Calculated properties

r²SCAN+rVV10 gives rhombohedral Ta4MoSe10 [R3m] a DOS at EF with SOC of 0.43 per eV per atom.
r²SCAN+rVV10 predicts that monoclinic Sr4AuBi2Sb2 [C2/m] has a DOS at EF with SOC of 0.11 per eV per atom.
DFT-r2SCAN gives BaSrAuIn [Amm2] a DOS at EF with SOC of 0.75 per eV per atom.
DFT-r2SCAN predicts that tetragonal V4FeIr5 [P4/mmm] has a DOS at EF with SOC of 0.80 per eV per atom and a cohesive energy with SOC of 5.99 eV/atom.
DFT-r2SCAN predicts that orthorhombic PaH2Te [Pmmn] has a DOS at EF with SOC of 0.13 per eV per atom.
DFT-r2SCAN gives Ta3FeB7 [Cmcm] a DOS at EF with SOC of 0.23 per eV per atom and a cohesive energy with SOC of 7.01 eV/atom.
DFT-r2SCAN predicts that HfPdPtAu [I-4m2] has a DOS at EF with SOC of 0.28 per eV per atom.
DFT-r2SCAN gives tetragonal Ta2NbMo3 [P4/mmm] a DOS at EF with SOC of 0.53 per eV per atom.
r²SCAN+rVV10 gives monoclinic Sr6AuAs2N [P21/c] a DOS at EF with SOC of 0.10 per eV per atom.
DFT-r2SCAN gives monoclinic Ca3Pd2Au4 [C2/m] a DOS at EF with SOC of 0.40 per eV per atom.
DFT-r2SCAN gives orthorhombic NiPt3Al2 [Cmmm] a DOS at EF with SOC of 0.38 per eV per atom and a cohesive energy with SOC of 5.35 eV/atom.
DFT-r2SCAN predicts that tetragonal Ca5AgSn4 [P4/mmm] has a DOS at EF with SOC of 0.35 per eV per atom.
DFT-r2SCAN predicts that monoclinic BiIrO4 [P21/c] has a DOS at EF with SOC of 0.48 per eV per atom.
DFT-r2SCAN gives monoclinic La3PtSi3 [C2/m] a DOS at EF with SOC of 0.40 per eV per atom and a cohesive energy with SOC of 5.36 eV/atom.
DFT-r2SCAN gives hexagonal Mg5Au [P-62m] a DOS at EF with SOC of 0.25 per eV per atom.
DFT-r2SCAN predicts that monoclinic Ir2Al8Ge [C2/m] has a DOS at EF with SOC of 0.24 per eV per atom.
r²SCAN+rVV10 gives Y2PI2 [P-3m1] a DOS at EF with SOC of 0.28 per eV per atom.
r²SCAN+rVV10 predicts that cubic HgPo [Fm-3m] has a DOS at EF with SOC of 0.64 per eV per atom.
DFT-r2SCAN predicts that CaW2O6 [Pmn21] has a DOS at EF with SOC of 0.24 per eV per atom and a cohesive energy with SOC of 6.35 eV/atom.
r²SCAN+rVV10 predicts that monoclinic PtTe2Se2 [C2/m] has a DOS at EF with SOC of 0.22 per eV per atom.
DFT-r2SCAN predicts that tetragonal Ca2Pd3AgSn4 [P-4m2] has a DOS at EF with SOC of 0.42 per eV per atom.
DFT-r2SCAN gives orthorhombic MgPtO2 [Cmmm] a DOS at EF with SOC of 0.35 per eV per atom and a cohesive energy with SOC of 4.81 eV/atom.
DFT-r2SCAN gives orthorhombic RhIrZn6 [Pmm2] a DOS at EF with SOC of 0.36 per eV per atom and a cohesive energy with SOC of 2.87 eV/atom.
DFT-r2SCAN predicts that cubic TiV2W [Fm-3m] has a DOS at EF with SOC of 0.94 per eV per atom and a cohesive energy with SOC of 5.39 eV/atom.
DFT-r2SCAN predicts that TaPd9Zn2 [P4/mmm] has a DOS at EF with SOC of 0.67 per eV per atom.
DFT-r2SCAN gives Y2AuAl [P4/mmm] a DOS at EF with SOC of 0.64 per eV per atom.
DFT-r2SCAN predicts that Sr2IrSnN [P4/mmm] has a DOS at EF with SOC of 0.65 per eV per atom.
r²SCAN+rVV10 predicts that RhSnTe4 [C2/m] has a DOS at EF with SOC of 0.40 per eV per atom.
DFT-r2SCAN gives TaVCrRu [F-43m] a DOS at EF with SOC of 0.27 per eV per atom and a cohesive energy with SOC of 5.65 eV/atom.
r²SCAN+rVV10 gives orthorhombic PdPtAuTe4 [Imma] a DOS at EF with SOC of 0.36 per eV per atom.
r²SCAN+rVV10 predicts that monoclinic K3La2PaSe6 [C2/m] has a DOS at EF with SOC of 0.46 per eV per atom.
r²SCAN+U+rVV10 predicts that triclinic KHgFe2I8 [P-1] has a DOS at EF with SOC of 0.36 per eV per atom.